{"formula": "SrIrGe2", "sg": "R-3m, no. 166", "xc": "r²SCAN", "in-plane ρ0 × λ (⊥ c) [10⁻¹⁶ Ω m²]": 11.86, "ρλ figure of merit for c-axis transport [10⁻¹⁶ Ω m²]": 76.99}
{"formula": "Ba2MgPd", "sg": "R3m, no. 160", "xc": "optB88-vdW", "in-plane ρ0 × λ (⊥ c) [10⁻¹⁶ Ω m²]": 46.56, "ρλ figure of merit for c-axis transport [10⁻¹⁶ Ω m²]": 39.34}
{"formula": "CdHfZn4", "sg": "P6/mmm, no. 191", "xc": "PBEsol", "in-plane ρ0 × λ (⊥ c) [10⁻¹⁶ Ω m²]": 14.40, "ρλ figure of merit for c-axis transport [10⁻¹⁶ Ω m²]": 10.63, "Poisson's ratio (Voigt–Reuss–Hill average)": 0.309, "longitudinal sound velocity vl (polycrystalline) [km s⁻¹]": 3.984, "S-wave velocity of the polycrystalline material [km s⁻¹]": 2.095, "elastic-constant Debye temperature TD [K]": 275.3}
{"formula": "Mg2TaIn", "sg": "P4/mmm, no. 123", "xc": "r²SCAN", "in-plane ρ0 × λ (⊥ c) [10⁻¹⁶ Ω m²]": 20.33, "ρλ figure of merit for c-axis transport [10⁻¹⁶ Ω m²]": 19.69}